Calculated properties

DFT-LDA run on K2H2S (I4/mmm) finished: cell volume V (10 atoms) = 183.8 Å³
HSEsol run on wurtzite-stannite CdGeLi₂S₄ finished: unit cell volume (Z = 2) = 332.0 Å³
r2SCAN+rVV10 run on KSe (P6̄2m, no. 189) finished: cell volume V (12 atoms) = 406.0 Å³
GGA-PBE run on ReW₃ (R3̄m, no. 166) finished: unit-cell volume (hexagonal axes, 12 atoms) = 188.5 Å³